When CoNiSi [C2/m] is calculated with DFT-r2SCAN, the cell volume V (12 atoms) is 127.2 Å³.
We ran DFT-r2SCAN on BaPt2O5 [P-3m1] and found that its cell volume V is 455.4 Å³ and its number of atoms in the cell is 32.
When Sc4Mg3Ag2 [C2/m] is calculated with DFT-r2SCAN, the cell volume V is 392.6 Å³ and the number of atoms in the cell is 18.
When CeTe [Pm-3m] is calculated with DFT (LDA), the cell volume V (2 atoms) is 52.98 Å³ and the volume per atom is 26.49 Å³.
We ran DFT-r2SCAN on YGe3N3 [P1] and found that its cell volume V (Z = 11) is 1191 Å³ and its volume per atom is 15.47 Å³.
When LiCdMn2Se4 [I-4] is calculated with DFT-PBE, the cell volume V is 404.3 Å³, the number of atoms in the cell is 16 and the volume per atom is 25.27 Å³.
We ran PET-OMat-S (machine-learned potential) on Ga2SSe2 [I41md] and found that its cell volume V is 576.4 Å³ and its number of formula units Z is 4.
When Bi2Mg8Te5 [P3m1] is calculated with r2SCAN+rVV10, the cell volume V (Z = 1) is 477.3 Å³.
When NbNi5Cu2 [I4/mmm] is calculated with DFT-r2SCAN, the cell volume V (Z = 2) is 183.7 Å³.
We ran DFT-r2SCAN on MgPd6Ga8 [R-3] and found that its cell volume V (hexagonal axes, 45 atoms) is 735.3 Å³ and its volume per atom is 16.34 Å³.
When CoS [F-43m] is calculated with PET-OMat-S (machine-learned potential), the cell volume V is 122.4 Å³ and the number of formula units Z is 4.
When MgZrN2 [R-3m] is calculated with DFT-r2SCAN, the cell volume V (hexagonal axes) is 137.6 Å³ and the number of formula units Z is 3.
We ran DFT-r2SCAN on Li2AlF5 [Cmcm] and found that its cell volume V is 343.4 Å³ and its number of atoms in the cell is 32.
When ordered ZnSe0.5S0.25Te0.25 [I-42m] is calculated with r2SCAN+D4, the cell volume V (16 atoms) is 367.2 Å³.
When Hf3CSb [Cmcm] is calculated with DFT-PBEsol, the cell volume V is 351.7 Å³ and the number of atoms in the cell is 20.
We ran MACE-MPA-0 (machine-learned potential) on Fe6PtPd [Fm-3m] and found that its cell volume V (32 atoms) is 417.1 Å³.